We ran r2SCAN+D3(BJ) on Mg$_{4}$SiGeO$_{8}$ (P3m1) and found that its conventional cell volume is 147.9 Å³ and its number of formula units Z is 1.
We ran r2SCAN+rVV10 on AlZr$_{3}$O (Cmcm) and found that its conventional cell volume (20 atoms) is 342.8 Å³.